[r2SCAN meta-GGA] tiemannite (mercury selenide): unit cell volume = 237.6 Å³, number of atoms in the cell = 8
[r2SCAN meta-GGA] barium magnesium oxide BaMgO2 in P3_121, #152: volume of the unit cell (Z = 3) = 203.6 Å³, volume per atom = 16.97 Å³
[HSE06 hybrid DFT] In2Ga3NAs4 in R3m, #160: cell volume (hexagonal axes, 30 atoms) = 670.4 Å³
[r2SCAN meta-GGA] calcium ruthenium silicide CaRuSi3 in Cmmm, #65: cell volume V = 363.2 Å³, number of formula units Z = 4
[CHGNet 0.3.0 (machine-learned potential)] PbTiO3 (lead titanate) in C2/m, #12: volume of the conventional unit cell = 285.0 Å³, number of formula units Z = 4, volume per atom = 14.25 Å³
[r2SCAN meta-GGA] Co2NiCu intermetallic in P4mm, #99: volume of the conventional unit cell (4 atoms) = 43.60 Å³
[GGA-PBE] rhombohedral double perovskite Ba2BiSbO6: volume of the conventional unit cell (hexagonal axes, 30 atoms) = 485.0 Å³
[r2SCAN meta-GGA] TlS (thallium monosulfide) in I4/mcm, #140: cell volume = 800.9 Å³, number of formula units Z = 16
[rev-vdW-DF2] BiSb3Se2S4 in Pm, #6: unit cell volume (Z = 2) = 514.7 Å³
[GGA-PBEsol] Zn2SeTe in P3m1, #156: conventional cell volume (4 atoms) = 100.6 Å³
[PET-OMat-S (machine-learned potential)] titanium platinum nickel silicide TiPtNi2Si4 in Pm, #6: volume of the conventional unit cell = 114.6 Å³, number of formula units Z = 1, volume per atom = 14.33 Å³
[r2SCAN+rVV10] BiGaTeCl4 in I-4, #82: volume of the conventional unit cell (Z = 8) = 1715 Å³, volume per atom = 30.62 Å³